DFT results

With PBE0, we obtain for the Va_La-F_O complex in hexagonal La2O3 (space group P-3m1, No. 164) (remark: the host may rearrange around F_O–v_La(+1); F_O–v_La can rearrange into a lower defect; the host may rearrange around v_La(0)) a binding energy of the complex for F_O• + Va_La× → (F_O–Va_La)• (positive if bound) of 0.32 eV.

With r2SCAN+rVV10, we obtain for CuSnSbTe3 (space group P2_1/m, No. 11) a principal EFG component V_zz at the Sb site of -2.96 ×10²¹ V/m², a Sb quadrupolar asymmetry parameter η_Q of 0.18, a magnitude of the Sb quadrupole coupling constant of 38.9 MHz and a maximum antimony nuclear quadrupole resonance (NQR) frequency of 11.6 MHz.

With r2SCAN meta-GGA, we obtain for Fe2Pd5 (space group C2/c) (remark: metallic, and in good metals electrons carry most of the heat) a K/G of 3.45, a longitudinal wave velocity of 4.77 km s⁻¹, a shear-wave speed c_s of 2.18 km s⁻¹, an average sound velocity of 2.46 km s⁻¹, a Debye temperature T_D of 301 K and a minimum lattice thermal conductivity κ_min of 0.86 W/(m K).

With r2SCAN meta-GGA, we obtain for Hf4C3P (space group R-3m, No. 166) a colour parameter L* of 69, an a* value of 1, a b* coordinate in CIELAB colour space of -1 and a CIELAB chroma of 1.

Calculations on Ca3Mo2O7 (space group Cc, No. 9) with r2SCAN+U and HSE06 yield an elastic tensor component C11 of 260 GPa, an elastic tensor component C12 of 102 GPa, an elastic tensor component C13 of 103 GPa, an elastic tensor component C22 of 214 GPa, an elastic tensor component C23 of 141 GPa and an elastic tensor component C33 of 237 GPa.

Calculations on A-site-ordered perovskite YCu3Mn4O12 (space group Im-3) with r2SCAN+U yield a logarithmic derivative of the magnetic moment with respect to volume of 0.75 and an incompressibility K of 219 GPa.

With HSEsol, we obtain for NiPbO3 (space group R-3, No. 148) a computed bandgap energy of 1.79 eV.

With r2SCAN meta-GGA, we obtain for HfRuIrZn (space group F-43m, No. 216) a mean atoms-in-molecules (AIM) basin volume for Hf of 11.7 Å^3, a mean atoms-in-molecules (AIM) basin volume for Ru of 17.6 Å^3, a mean atoms-in-molecules (AIM) basin volume for Ir of 20.7 Å^3 and a mean atoms-in-molecules (AIM) basin volume for Zn of 11.1 Å^3.